First-principles data

## Zr6Pb2O [P4/mnc]
r²SCAN results
median-to-maximum ratio of the plasma frequencies along the three principal axes: 1
solar-weighted absorptance of a planar surface: 43 %
visible light transmittance of a film 200 nm thick: 0.00 %
Q<sub>LSP</sub> (−ε′/ε″) at 555 nm: 0.00
spectral reflectance at 555 nm: 48 %
555 nm reflectivity contrast between light polarizations: 3 points

## Y3Th [P63/mmc]
r²SCAN results
median-to-maximum ratio of the plasma frequencies along the three principal axes: 0.80
solar-weighted absorptance of a planar surface: 37 %
visible light transmittance of a film 10 nm thick: 21 %
Q<sub>LSP</sub> (−ε′/ε″) at 555 nm: 0.32
spectral reflectance at 555 nm: 61 %
555 nm reflectivity contrast between light polarizations: 1 points

## Pd<sub>2</sub>Al<sub>13</sub> [I4/m]
r²SCAN results
median-to-maximum ratio of the plasma frequencies along the three principal axes: 0.96
solar-weighted absorptance of a planar surface: 18 %
visible light transmittance of a film 10 nm thick: 11 %
Q<sub>LSP</sub> (−ε′/ε″) at 633 nm: 1.10
spectral reflectance at 633 nm: 81 %
633 nm reflectivity contrast between light polarizations: 2 points